Within PET-OMat-S (machine-learned potential), orthorhombic B$_2$NP in Pmc2$_1$ is found to have a ΔH$_f$ of -0.4 eV atom⁻¹.
monoclinic BHf$_3$N$_4$Sc$_2$ in C2/m was studied in DFT-r2SCAN, where its ΔH$_f$ equals -1.8 eV atom⁻¹.
Within r2SCAN+rVV10, rhombohedral Bi$_3$S$_8$Tl$_3$V in R$\bar{3}$m is found to have a ΔH$_f$ of -0.6 eV atom⁻¹.
Within SCAN+rVV10, Sc2NiAs in Amm2 is found to have a ΔH$_f$ of -1.0 eV atom⁻¹.
Within DFT-PBEsol, monoclinic BaCdH$_6$Ru in Cm is found to have a ΔH$_f$ of -0.3 eV atom⁻¹.
Within r2SCAN+rVV10, PtSnS4 in C2/m is found to have a ΔH$_f$ of -0.5 eV atom⁻¹.
rhombohedral H$_4$ScTi in R$\bar{3}$m was studied in rev-vdW-DF2, where its ΔH$_f$ equals -0.6 eV atom⁻¹.
hexagonal Br$_3$CoRb in P6$_3$/mmc was studied in r2SCAN+U+rVV10, where its ΔH$_f$ equals -1.2 eV atom⁻¹.
Within DFT-r2SCAN, Rb2SnO2 in P-1 is found to have a ΔH$_f$ of -1.5 eV atom⁻¹.
Within DFT-r2SCAN, orthorhombic Fe$_5$Hg in Cmmm (remark: doubtful: it includes the strain energy of another functional's geometry) is found to have a ΔH$_f$ of 0.2 eV atom⁻¹.
Within MS-B86bl, hexagonal BPt$_2$ in P6$_3$/mmc is found to have a ΔH$_f$ of -0.2 eV atom⁻¹.
Ag2As2O7 in Fd-3m was studied in DFT-r2SCAN, where its ΔH$_f$ equals -0.8 eV atom⁻¹.